r²SCAN predicts that rhombohedral Zn$_2$InSbO$_6$ (R3, rhombohedral) has a lowest phonon frequency ω$_{min}$ across Γ (acoustic modes excluded) and the cell-doubling q-points from r2SCAN of 82 cm^-1.